Computed values

crystal & symmetry & case & theory & surface energy σ [J/m2] \\
\hline
Y2InZrN2 & P63/mmc & (0001) facet & DFT (PBEsol) & 1.38 \\